DFT results

formula; symmetry; case; theory; result
A-type Y2O3; P-3m1; -3% uniaxial strain along [11-20], other dimensions held; GLLB-SC; effective mass of electrons 0.89 m_0
PbIn2GaBr5; Cmc21; -; r²SCAN+rVV10; "per-atom electron population of the occupied Ga(4s) states 1.9; VBM-referenced center of mass of the occupied Ga 4s partial DOS -3.42 eV; per-atom electron population of the occupied Ga(4p) states 0.9; per-atom electron population of the occupied Br(4p) states 5.3; VBM-referenced center of mass of the occupied Br 4p partial DOS -2.63 eV"
YCBr; C2/m; -; r²SCAN+rVV10; "unscreened Drude plasma frequency ħω_p 3.77 eV; smallest eigenvalue of the unscreened plasma frequency tensor 0.34 eV; lowest-energy plasmon 2.45 eV; width of the transparency window above the plasmon 0.08 eV; total solar absorptance of an opaque surface 54 %"
Sc3Nb; I4/mmm; -; r2SCAN; "interband imaginary permittivity ε″ at 0.5 eV 69; interband imaginary permittivity ε″ at 0.75 eV 68; interband imaginary permittivity ε″ at 1 eV 51; interband imaginary permittivity ε″ at 1.25 eV 39; interband imaginary permittivity ε″ at 1.5 eV 29; interband imaginary permittivity ε″ at 2 eV 17"
Ca2(O2)3; C2/m; -; r²SCAN+U+rVV10; ΔHf -1.50 eV/atom
ScRbCs₂Cl₆; Fm3̄m; -; r²SCAN+rVV10; "energy above the convex hull 24 meV/atom; cohesive energy 3.91 eV/atom; mass per unit volume 3.02 g/cm³"
trigonal CaCd₂Sb₂(0001) on a hexagonal gallium(II) sulfide (0001) substrate; -; -; r²SCAN+rVV10 with HSE06 band edges; "valence-band edge of CaCd₂Sb₂ above that of GaS 2.20 eV; conduction-band edge of CaCd₂Sb₂ above that of GaS 0.504 eV"
rhombohedral sodium yttrium sulfide (0001) on a rhombohedral alumina(0001) substrate; -; -; r²SCAN+rVV10 with HSE06 band edges; "valence-band edge of NaYS₂ above that of Al₂O₃ 1.10 eV; conduction-band edge of NaYS₂ above that of Al₂O₃ -3.92 eV"